Simulation summary

tetragonal ZnNb4Ti in P4/mmm by DFT-r2SCAN => mean Bader basin volume (Ti) 12.4 Å³, mean Bader basin volume (Nb) 18.7 Å³, mean Bader basin volume (Zn) 15.9 Å³